{"compound": "Rh2BeH2", "space_group": "I4/mmm", "system": "element: H", "method": "PBEsol, harmonic", "PBEsol rms displacement of H along one axis at 298 K [Å]": 0.190}